r2SCAN run on BaCu2P2 (I4/mmm) finished: unit cell dimension a = 3.986 Å, lattice constant c = 12.12 Å, ρ = 5.630 g/cm3, average nearest-neighbor distance ⟨d_NN⟩ = 2.541 Å
r2SCAN run on tetragonal SrMoO4 finished: percent expansion of the a axis for 1% volume expansion = 0.29, relative change in cell parameter c (%) for a relative volume change of 1% = 0.42
r2SCAN run on SrYAl (No. 63) finished: interband ε_2 at 0.5 eV = 23, interband ε_2 at 0.75 eV = 27, interband ε_2 at 1 eV = 22, interband ε_2 at 1.25 eV = 19, interband ε_2 at 1.5 eV = 15, interband ε_2 at 2 eV = 14
r2SCAN run on Fe13Ge2 (No. 2) finished: plasma frequency = 4.03 eV, rms Fermi velocity ⟨v_F²⟩^(1/2) = 3.82 ×10⁵ m/s, product of electrical resistivity ρ and carrier mean free path λ = 14.3 ×10⁻¹⁶ Ω m², smallest intraband plasma frequency = 3.87 eV, largest intraband plasma frequency = 4.19 eV, ρ_0λ along the best axis = 13.2 ×10⁻¹⁶ Ω m²
HSE06 run on Pb15RhS32 (C2) (remark: the magnetic order is undecided) finished: highest magnetic moment on any atom = 0.57 μ_B, saturation magnetic polarisation J_s = 0.01 T
PBEsol run on Pa4TiMo (No. 191) finished: average volume per atom = 20.2 A^3/atom
r2SCAN with spin–orbit coupling run on HfGeTe (No. 129) (remark: The undoped crystal's own electrons and holes change the coefficient by 10 μV/K or more up to 10²¹ per cm³ at 300 K, up to 10²¹ at 600 K and up to 10²¹ at 900 K, and the second set's often at heavier doping and lower temperature too. Those values, of which some even have their sign reversed, hang on the overlap, and on giving electrons and holes the same relaxation time. r2SCAN can close a real gap. HSE06 gives these bands no gap) finished: undoped electrical conductivity over relaxation time at 300 K = 240 ×10¹⁸ per Ω m s, undoped electrical conductivity over relaxation time at 600 K = 240 ×10¹⁸ per Ω m s, undoped electrical conductivity over relaxation time at 900 K = 230 ×10¹⁸ per Ω m s
r2SCAN run on TiRuSi (No. 62) finished: RMS atomic displacement (Ti, a axis, 298 K) = 0.079 Å, root-mean-square displacement of titanium atoms along b at 298 K = 0.079 Å, root-mean-square displacement of titanium along the c axis at 298 K = 0.076 Å, RMS atomic displacement (Ru, a axis, 298 K) = 0.061 Å, root-mean-square displacement of ruthenium atoms along b at 298 K = 0.057 Å, root-mean-square displacement of ruthenium along the c axis at 298 K = 0.061 Å
HSEsol run on GaAlSb2 (R3m) finished: electronic dielectric constant = 11.78, lowest optical phonon frequency ω_opt(Γ) = 49 cm⁻¹, maximum zone-center phonon frequency with LO-TO splitting = 339 cm⁻¹
r2SCAN run on cubic ReO3 (No. 221), at 3 GPa (remark: without LO-TO splitting) finished: top zone-centre optical mode = 729 cm⁻¹
r2SCAN run on Ga5Al (Cmmm) finished: 4s orbital population per Ga atom (occupied states) = 1.2, DOS-weighted average of E − E_F over occupied Ga 4s states = -5.30 eV, 4p orbital population per Ga atom (occupied states) = 1.8, DOS-weighted average of E − E_F over occupied Ga 4p states = -4.50 eV, 3p orbital population per Al atom (occupied states) = 1.8, DOS-weighted average of E − E_F over occupied Al 3p states = -4.75 eV
r2SCAN+rVV10 run on FrICl2 (R-3m) finished: ⟨V_Bader⟩(Fr) = 40.9 Å^3, ⟨V_Bader⟩(I) = 39.3 Å^3, ⟨V_Bader⟩(Cl) = 30.9 Å^3
r2SCAN with spin–orbit coupling run on Tl2CdSnBr6 (No. 146) finished: valence-band spin splitting Δ_v = 0.00 meV, k-linear spin-splitting coefficient of the valence band = 0.05 eV Å, SOC-induced conduction-band spin splitting = 0.00 meV, coefficient α of the linear-in-k spin splitting in the conduction band = 0.07 eV Å
LAK run on Ti2NbCu6 (No. 191) finished: density of electronic states g(E) within roughly 0.2 eV on either side of the Fermi level = 0.482 states/eV per atom
r2SCAN+rVV10 with HSE06 band edges run on CuAu-I-type Ga2SbAs, As self-interstitial (As_{i}), in the growth that favours it most finished: ΔE_f(q = +1) with the Fermi energy at the VBM = 2.95 eV, ΔE_f(q = 0) with the Fermi energy at the VBM = 2.92 eV, ΔE_f(q = -1) with the Fermi energy at the VBM = 3.25 eV
r2SCAN+rVV10 run on Cs6H2Br3Cl (No. 12) finished: average net Bader charge per Cs atom = 0.81 e, average net Bader charge per H atom = -0.77 e, average net Bader charge per Br atom = -0.83 e, average net Bader charge per Cl atom = -0.85 e